First-principles data

monoclinic KCmW2O8 [#15] by r2SCAN shifted to the HSE06 gap → refractive index at 589 nm (at 55° from c) 2.07, refractive index at 589 nm (at 14° from a) 2.10, refractive index at 589 nm (along b) 2.12
monoclinic Hf(HPO4)2·H2O [#14] by r2SCAN+rVV10 shifted to the HSE06 gap → refractive index at 589 nm (nearly perpendicular to the ab plane) 1.62, refractive index at 589 nm (along b) 1.64, refractive index at 589 nm (at 4° from a) 1.64
monoclinic CrFeLaCaO6 [#7] by r2SCAN+U shifted to the HSE06 gap → refractive index at 589 nm (at 3° from a) 2.58, refractive index at 589 nm (along b) 2.66, refractive index at 589 nm (nearly perpendicular to the ab plane) 2.79
Hf3TeBr7 [Cm] by r2SCAN+rVV10 shifted to the HSE06 gap → refractive index at 589 nm (nearly perpendicular to the ab plane) 2.30, refractive index at 589 nm (at 4° from a) 2.60, refractive index at 589 nm (along b) 3.00
monoclinic C12H10Br2CdN4S2 [#15] by r2SCAN+rVV10 shifted to the HSE06 gap → refractive index at 589 nm (at 5° from c) 1.86, refractive index at 589 nm (nearly perpendicular to the bc plane) 2.05, refractive index at 589 nm (along b) 2.30
NaAgPbBr4 [Imma] by r2SCAN shifted to the HSE06 gap+SOC → refractive index at 589 nm (along a) 2.12, refractive index at 589 nm (along b) 2.16, refractive index at 589 nm (along c) 2.14
TbBiNi2O6 [R3] by r2SCAN+U shifted to the HSE06 gap → refractive index at 589 nm (across c) 2.42, refractive index at 589 nm (along c) 2.29
orthorhombic AuCuCs2F8 [#71] by r2SCAN shifted to the HSE06 gap → refractive index at 589 nm (along a) 1.48, refractive index at 589 nm (along b) 1.74, refractive index at 589 nm (along c) 1.74
monoclinic VSrSiO5 [#15] by r2SCAN+U shifted to the HSE06 gap → refractive index at 589 nm (perpendicular to the bc plane) 1.94, refractive index at 589 nm (along b) 1.97, refractive index at 589 nm (along c) 2.36
monoclinic Ga2Li2Se3S [#5] by r2SCAN shifted to the HSE06 gap → refractive index at 589 nm (along b) 2.39, refractive index at 589 nm (at 26° from c) 2.39, refractive index at 589 nm (at 53° from a) 2.42
orthorhombic Rb2P3 [#70] by r2SCAN+rVV10 shifted to the HSE06 gap → refractive index at 589 nm (along a) 4.01, refractive index at 589 nm (along b) 4.47, refractive index at 589 nm (along c) 2.23
tetragonal In2LiAsSe2 [#119] by r2SCAN+rVV10 shifted to the HSE06 gap → refractive index at 589 nm (across c) 2.97, refractive index at 589 nm (along c) 2.96